When AsS5F in P1, triclinic is calculated with r2SCAN+rVV10, the C44 is 8.8 GPa, the C55 is 3.3 GPa, the C66 is 10.3 GPa, the C14 is 2.7 GPa, the C15 is -0.2 GPa and the C16 is -3.3 GPa. We ran HSE06 with spin–orbit coupling on holes in GaGeS in R-3m and found that its Seebeck coefficient at 600 K and a carrier concentration of 1e+18 cm⁻³ is 478 μV/K, its Seebeck coefficient at 600 K and a carrier concentration of 1e+19 cm⁻³ is 284 μV/K and its Seebeck coefficient at 600 K and a carrier concentration of 1e+20 cm⁻³ is 121 μV/K. We ran r²SCAN on a neutral Ru vacancy in Ru3Al2B2 in Cmmm (site 4i at 0 0.17 0, Ru-rich) and found that its formation energy is 1.03 eV. We ran r²SCAN on Nb4Ta2Ba7O21 in R-3m, rhombohedral and found that its N_5d(EF) of Ba in states/(eV·Ba atom) is 0.020, its N_5d(EF) of Ta in states/(eV·Ta atom) is 0.28, its N_4d(EF) of Nb in states/(eV·Nb atom) is 0.82 and its N_2p(EF) of O in states/(eV·O atom) is 0.028. We ran r2SCAN with spin–orbit coupling on holes in SmCuPb in P63mc (remark: The undoped crystal's own electrons and holes change the coefficient by 10 μV/K or more up to 10²⁰ per cm³ at 300 K, up to 10²⁰ at 600 K and up to 10²¹ at 900 K, and the second set's often at heavier doping and lower temperature too. Those values, of which some even have their sign reversed, hang on the overlap, and on giving electrons and holes the same relaxation time. r2SCAN can close a real gap. In the DFT code and without spin-orbit coupling, HSE06 gives these bands no gap) and found that its peak relaxation-time-normalized power factor at 300 K is 0.18 ×10¹⁰ W/(m K² s), its peak relaxation-time-normalized power factor at 600 K is 1.3 ×10¹⁰ W/(m K² s) and its peak relaxation-time-normalized power factor at 900 K is 2.6 ×10¹⁰ W/(m K² s). When KMn4P3O12 in Pnma, orthorhombic is calculated with r2SCAN+U, the conduction-band effective mass is 0.53 m_e. We ran r2SCAN+rVV10 with HSE06 band edges on AlF3(10−10) (rhombohedral trifluoride structure) covered by Ta(110) and found that its electron barrier height is 3.32 eV. When Ir2Ca3B in C2/c, monoclinic is calculated with r²SCAN, the calculated band gap with SOC is 0.00 eV. We ran r²SCAN on Cu2GdNaF8 in I422, tetragonal and found that its net magnetization is 0.42 μB/atom. We ran r²SCAN on IrNi3Mg2Si4 in P-4m2, tetragonal and found that its average Bader volume of Mg is 5.9 Å3, its average Bader volume of Ni is 15.7 Å3, its average Bader volume of Ir is 23.8 Å3 and its average Bader volume of Si is 14.4 Å3. We ran r²SCAN on a randomly mixed alloy of Ta2B0.25Co0.75 in I4/mcm, tetragonal and found that its ΔE_mix is 41.0 meV atom⁻¹, its regular-solution interaction parameter is 0.656 eV per shared site, its crystal density is 15.18 g/cm³ and its relative volume deviation from Vegard's law is 0.3 %. We ran r2SCAN+rVV10 on Cs2ZrCl6(111) covered by Pt(111) (remark: this method failed a lab check: work of separation) and found that its work of separation is 0.462 J/m^2. When FeTaSb in P63mc, hexagonal is calculated with GGA-PBEsol, the crystal density is 12.02 g/cm³, the nearest-neighbor distance averaged over all atoms is 2.507 angstrom, the lattice constant a is 4.197 angstrom, the unit-cell edge length c is 6.494 angstrom and the mean Ta-site bond distance (CN = 14) is 2.998 angstrom. When ordered Sr3BiSb0.5P0.5 in P21/c, monoclinic is calculated with r2SCAN+rVV10, the modulus of elasticity in shear is 14.4 GPa, the elastic modulus is 37.4 GPa, the lateral contraction ratio ν is 0.30, the crystal density is 4.62 g/cm³, the hydrostatic bulk modulus is 30.2 GPa and the universal anisotropy index A^U is 0.34. When ZrUSr2O6 in P21/c, monoclinic is calculated with r2SCAN+U, the magnitude of the U spin magnetic moment with spin-orbit coupling is 1.56 μB. When ordered Sn0.5Ge0.5S2 in C2/m, monoclinic is calculated with r2SCAN+rVV10, the electron affinity of the monolayer is 5.56 eV, the single-layer thickness (outermost atoms, center to center) is 2.88 angstrom, the stacking period per layer in the parent crystal is 5.92 angstrom and the closest interlayer contact distance is 3.63 angstrom. When ZnNa2SiTe4 in I-42m, tetragonal is calculated with Boltzmann equation in r2SCAN+rVV10, the off-diagonal fraction κOD/κL at 300 K (BTE, r2SCAN) is 18.66 %, the lattice thermal conductivity anisotropy κ_max/κ_min at 300 K (dispersion-corrected r2SCAN) is 2.73, the vdW-corrected r2SCAN phonon thermal conductivity κph in the direction of poorest heat conduction at 300 K is 0.45 W/(m K), the mean relative phonon linewidth at 300 K (dispersion-corrected r2SCAN) is 7.4 % and the orientation-averaged phonon thermal conductivity at 300 K from r²SCAN Boltzmann transport calculations is 0.70 W/(m K). We ran r²SCAN on Mn3VP6O24 in R3, rhombohedral and found that its vanadium site moment is 0.05 μB. When RbNaCeBr6 in P-31c is calculated with r2SCAN+rVV10, the size of the Br NMR quadrupolar coupling CQ is 63.9 MHz and the highest Br NQR frequency is 32.3 MHz. We ran r2SCAN+rVV10 on Ga2BaTe4 in Cccm, orthorhombic and found that its Ba RMS displacement per axis at 0 K is 0.044 angstrom, its Ga RMS displacement per axis at 0 K is 0.047 angstrom and its Te RMS displacement per axis at 0 K is 0.042 angstrom. We ran r2SCAN+rVV10 on a-Al23.4La13.3Ta2.3O60.9 (remark: a learned potential made the glass) and found that its Cahill-Watson-Pohl minimum thermal conductivity at T = 300 K is 0.96 W/(m K), its Cahill-Pohl lower limit to the thermal conductivity at high T is 1.1 W/(m K), its compressional wave velocity is 5.40 km/s and its transverse acoustic velocity is 2.83 km/s. When TiCaTeO6 in P312, trigonal is calculated with r²SCAN, the Ca RMS displacement per axis at 0 K is 0.049 angstrom, the Ti RMS displacement per axis at 0 K is 0.042 angstrom, the Te RMS displacement per axis at 0 K is 0.030 angstrom and the O RMS displacement per axis at 0 K is 0.055 angstrom. We ran r2SCAN+rVV10 with HSE06 band edges on an O_P center in ordered KMgAs0.5P0.5 in P4mm, tetragonal (in the growth that favours it most) and found that its defect formation energy ΔHD,q (q = +1, EF = EV) is 0.67 eV, its defect formation energy ΔHD,q (q = 0, EF = EV) is 2.33 eV and its defect formation energy ΔHD,q (q = -1, EF = EV) is 4.75 eV. When NiMo3Ta2 in R-3m, rhombohedral is calculated with r²SCAN, the c-axis resistivity–mean free path product is 10.75 10⁻¹⁶ Ω m². We ran r²SCAN on LaPd8Ga4 in I4/mmm and found that its interband contribution to ε2 at 3 eV is 12 and its interband contribution to ε2 at 5 eV is 6.4. When HgP2 in Pna21, orthorhombic is calculated with r²SCAN, the volume per atom is 23.1 Å3/atom. We ran r²SCAN on Ir2Mg3Sr2 in C2/m, monoclinic and found that its average net Bader charge per Sr atom is 1.25 e, its average net Bader charge per Mg atom is 1.27 e and its average net Bader charge per Ir atom is -3.15 e. We ran r2SCAN with spin–orbit coupling on electron carriers in keutschite (Cu2AgAsS4) (remark: The undoped crystal's own electrons and holes change the coefficient by 10 μV/K or more up to 10¹⁸ per cm³ at 600 K and up to 10¹⁹ at 900 K, and the second set's often at heavier doping and lower temperature too. Those values hang on the gap, and on giving electrons and holes the same relaxation time. r2SCAN usually makes a gap too narrow. HSE06 gives these bands a gap of 1.21 eV) and found that its maximum S²σ/τ at 300 K for abs(S) ≥ 100 μV/K is 6.0 ×10¹⁰ W/(m K² s). We ran SCAN on CuHg(SeO3)2 in P21/c and found that its formation energy per atom is -0.77 eV per atom. When SrNiP in Cmce is calculated with r²SCAN, the K0 is 78 GPa. We ran HSE06 on a H_i center in ordered GeSe0.75S0.25 in P-1, triclinic and found that its (+/-) charge transition level above the VBM is 0.86 eV and its (+/-) charge transition level below the CBM is 0.60 eV. When Ni2Y5Sb in I4/mcm, tetragonal is calculated with r²SCAN, the K0 is 67 GPa.